Task: estimate the r2SCAN+rVV10 result for BiInTe2 in R-3m, no. 166.
Answer: C11 74.2 GPa, C12 16.3 GPa, C13 27.1 GPa, C33 48.6 GPa, C44 41.8 GPa and C14 21.2 GPa

Q: What does r2SCAN give for LaSc2Pt4Al in R-3m, no. 166?
A: The C11 is 177 GPa, the C12 is 95.5 GPa, the C13 is 89.3 GPa, the C33 is 110 GPa, the C44 is 34.5 GPa and the C14 is 4.4 GPa.